Computed values

formula & symmetry & case & observed & theory & remark & result \\
\hline
Pd(AsF$_{6}$)$_{2}$ & P-1 & - & - & r2SCAN+SOC & The undoped crystal's own electrons and holes change the coefficient by 10 μV/K or more up to 10¹⁹ per cm³ at 600 K and up to 10²⁰ at 900 K, and the second set's often at heavier doping and lower temperature too. Those values, of which some even have their sign reversed, hang on the gap, and on giving electrons and holes the same relaxation time. r2SCAN usually makes a gap too narrow. HSE06 gives these bands a gap of 2.97 eV; The holes are so heavy that they may hop rather than move in bands, which the calculation assumes & undoped Seebeck coefficient along the best-conducting direction at 600 K -796 μV K⁻¹; undoped Seebeck coefficient along the best-conducting direction at 900 K -560 μV K⁻¹; intrinsic S at T = 600 K along the principal axis with the second-largest σ 429 μV K⁻¹; intrinsic S at T = 900 K along the principal axis with the second-largest σ 325 μV K⁻¹; undoped Seebeck coefficient along the third-best conducting direction at 600 K -534 μV K⁻¹; undoped Seebeck coefficient along the third-best conducting direction at 900 K -344 μV K⁻¹ \\
AgTaWO$_{6}$ & R3 & electron carriers & - & r2SCAN+SOC & - & S (300 K, doping 1e+18 cm⁻³) -603 μV K⁻¹; S (300 K, doping 1e+19 cm⁻³) -407 μV K⁻¹; S (300 K, doping 1e+20 cm⁻³) -230 μV K⁻¹; S (300 K, doping 1e+21 cm⁻³) -105 μV K⁻¹ \\
TiRhAs & F-43m & - & - & RPA@r2SCAN & - & formation energy per atom -0.9 eV per atom \\
Ag$_{2}$Cu$_{2}$Cl$_{5}$ & P2$_{1}$/m & - & - & r2SCAN+rVV10 shifted to the HSE06 gap & - & calculated absorption threshold measured from the band-gap energy 0.10 eV; direct absorption edge (α = 10 μm⁻¹) 1.60 eV \\
thortveitite-type magnesium diphosphate & - & oxygen-site vacancy, 2c site (0, 0, 0.5), most favorable growth conditions for this defect & - & r2SCAN with HSE06 band edges & further charges may be stable & midgap formation energy 0.69 eV \\
Au$_{2}$InBi & R-3m & - & - & r2SCAN meta-GGA & - & Au 5d electron count per atom (filled states) 9.6; barycentre of the filled part of the Au 5d band referenced to the Fermi energy -4.65 eV; In 5s electron count per atom (filled states) 1.5; barycentre of the filled part of the In 5s band referenced to the Fermi energy -5.23 eV; In 5p electron count per atom (filled states) 1.9; barycentre of the filled part of the In 5p band referenced to the Fermi energy -3.55 eV \\
hexagonal NbN (10-10)/orthorhombic IrGe (001) & - & - & - & r2SCAN+rVV10 & - & work of separation 1.91 J/m2; shortest interfacial contact distance 1.90 angstrom; contact potential difference Φ(NbN) − Φ(IrGe) 0.81 eV \\
Cs1 O2 Sm1 & R-3m & at the lattice parameters of RbSmO2 & - & HSE06 hybrid DFT & - & highest spin magnetic moment among all atomic sites 4.998 μ_B \\
Fe$_{2}$(C$_{2}$O$_{4}$)(HPO$_{4}$)$_{2}$·4H$_{2}$O & P2$_{1}$/c & - & - & r2SCAN+U+rVV10 & - & largest on-site spin moment (sphere-integrated) 4.01 μ_B; energy by which the best altermagnetic configuration is favored over the best non-altermagnetic one -11 meV per magnetic atom \\
WMn$_{4}$Ir & F-43m & - & - & r2SCAN meta-GGA & - & density of states at the Fermi level with spin-orbit coupling 0.71 per eV per atom; spin-orbit-corrected cohesive energy E$_{coh}$ 4.43 eV per atom \\
TlHg$_{3}$As$_{2}$Cl$_{3}$ & Pbcm & - & - & HSE06 hybrid DFT & - & calculated smallest valence-to-conduction band separation at the same k-point 2.06 eV; calculated band gap in the presence of spin-orbit coupling 1.98 eV; calculated spin-orbit-corrected direct band-gap energy 2.12 eV \\
CsNa2InCl6 & R3 & - & - & PET-OMat-S (machine-learned potential) & - & lowest ω$_{opt}$(Γ) (< 0 if imaginary) 30.91 cm-1 \\
ilmenite-type zinc metatitanate & R-3 & - & - & r2SCAN+U, scaled to measurement & - & r²SCAN+U emission energy E$_{em}$ of Mn²⁺ 1.74 eV \\
Cu2HgSnTe2Se2 & C2 & - & - & r2SCAN+SOC & The undoped crystal's own electrons and holes change the coefficient by 10 μV/K or more up to 10¹⁹ per cm³ at 300 K, up to 10²⁰ at 600 K and up to 10²⁰ at 900 K, and the second set's often at heavier doping and lower temperature too. Those values, of which some even have their sign reversed, hang on the overlap, and on giving electrons and holes the same relaxation time. r2SCAN can close a real gap. HSE06 gives these bands a gap of 0.27 eV & thermopower S (undoped, T = 300 K) -67 μV K⁻¹; thermopower S (undoped, T = 600 K) -69 μV K⁻¹; thermopower S (undoped, T = 900 K) -61 μV K⁻¹ \\
NaLiZnSe2 & P3m1, trigonal & - & - & r2SCAN meta-GGA & - & V/N 21 A^3/atom \\
Rb$_{2}$MnCrS$_{4}$ & Fddd & - & - & r2SCAN+rVV10 & - & √⟨u_a²⟩ of Cr at 298 K 0.098 angstrom; root mean square displacement (RMSD) of Cr along the crystallographic b axis at 298 K 0.125 angstrom; root-mean-square displacement of chromium along the c axis at 298 K 0.131 angstrom; √⟨u_a²⟩ of S at 298 K 0.122 angstrom; root mean square displacement (RMSD) of S along the crystallographic b axis at 298 K 0.152 angstrom; root-mean-square displacement of sulfur along the c axis at 298 K 0.153 angstrom \\
NaCaSiO$_{3}$(OH) & P2$_{1}$ & electron carriers & - & r2SCAN+SOC & - & S (900 K, doping 1e+18 cm⁻³) -541 μV K⁻¹; S (900 K, doping 1e+19 cm⁻³) -344 μV K⁻¹; S (900 K, doping 1e+20 cm⁻³) -161 μV K⁻¹ \\
monoclinic hafnium dioxide & - & migration of the La$_\text{Hf}$–V$_\text{Hf}$ pair, net charge -5 & - & RPA+ on r2SCAN's orbitals & this method missed its lab check & migration energy along the [0 0 1] direction 3.10 eV \\
Cu2AuGeTe4 & I-42m & - & - & r2SCAN+rVV10 & metallic, and in good metals electrons carry most of the heat & B/G ratio 3.25; longitudinal wave speed c$_{L}$ 3.53 km s⁻¹; transverse sound velocity 1.65 km s⁻¹; Debye sound velocity v$_{D}$ 1.85 km s⁻¹; θ$_{Debye}$ 184 K; κ$_{min}$ 0.42 W/m-K \\
C$_{4}$H$_{14}$N$_{2}$O$_{7}$S$_{2}$Zn & P-1 & - & - & r2SCAN+rVV10 & - & C11 33.9 GPa; C12 17.8 GPa; C13 16.1 GPa; C22 43.0 GPa; C23 15.5 GPa; C33 43.3 GPa \\
As$_{2}$Te$_{2}$S & R-3m & - & - & HSE06 hybrid DFT & - & calculated E$_{g}$ 1.0 eV \\
NiGa2O4 & P-3m1 & - & - & r2SCAN+rVV10 & - & c$_{13}$ 77.53 GPa; c$_{33}$ 103.9 GPa; c$_{44}$ 42.83 GPa; highest spin magnetic moment among all atomic sites 1.681 μ_B; Hill-averaged Poisson ratio 0.306 \\
SrYCuTe3 & Cmcm, orthorhombic & - & - & r2SCAN+rVV10 & - & E_above_hull 0.0 meV per atom; atomisation energy per atom 4.41 eV per atom; mass per unit volume 5.87 g/cm³; energy of formation including the spin-orbit interaction -1.409 eV per atom \\
Mg3WO6 & P21/c & - & - & MS1 & doubtful: it includes the strain energy of another functional's geometry & formation energy per atom -2.6 eV per atom \\
Sr$_{3}$Mg$_{4}$In$_{4}$ & Immm & - & - & r2SCAN meta-GGA & - & zz component of the Mg electric-field-gradient tensor in its principal axis system -0.57 ×10²¹ V/m²; asymmetry parameter of the electric field gradient at Mg 0.46; magnitude of e²qQ/h at the Mg site 2.73 MHz; frequency of the uppermost Mg NQR line 0.789 MHz \\
Sc$_{2}$ZrRh$_{3}$Si$_{3}$ & Amm2 & - & - & r2SCAN meta-GGA & - & CIE L* 74; CIE a* 2; CIELAB b* -2; chroma C* 2 \\
K$_{6}$Na$_{3}$GaSb$_{4}$ & P6$_{3}$/mmc & gallium-on-sodium antisite & - & r2SCAN+rVV10 with HSE06 band edges & further charges may be stable & zero-phonon transition energy for electron capture by the q = +1 defect 0.75 eV; relaxation energy for electron capture in charge state +1 0.38 eV; average phonon energy for electron capture in charge state +1 13 meV; Huang–Rhys factor (lower bound) for electron capture in the +1 charge state 29.2; classical nonradiative multiphonon (NMP) barrier for electron capture in charge state +1 0.09 eV; free-to-bound emission peak (radiative electron capture, initial q = +1) 0.37 eV \\
Ag2Al2Te3S & C2 & F on Te's site, site 2a at 0 0.7 0 & - & HSE06 hybrid DFT & - & transition level (1+/1−) above E$_{v}$ 1.36 eV; transition level (1+/1−) below E$_{c}$ 0.79 eV \\
Mg5Zr & P4/mmm & - & - & r2SCAN meta-GGA & - & elastic shear modulus 29.5 GPa; Young's modulus E 73.4 GPa; Poisson ratio (ν) 0.25; mass per unit volume 2.64 g/cm³; K 47.8 GPa; universal anisotropy index A^U 4.1 \\
Tb$_{2}$Mn$_{3}$Si$_{5}$ & P4/mnc & - & - & r2SCAN meta-GGA & - & avg. Bader charge (Tb) 1.49 e; avg. Bader charge (Mn) 0.15 e; avg. Bader charge (Si) -0.68 e \\
gamma′-Fe4N & Pm-3m & - & formation enthalpy -2.6 kcal/mol, or -0.0225 eV/atom (298 K) & BLYP & - & formation energy per atom 0.0 eV per atom \\
MnPdO$_{4}$ & P2$_{1}$/c & - & - & r2SCAN+U & - & V/N 10 A^3/atom \\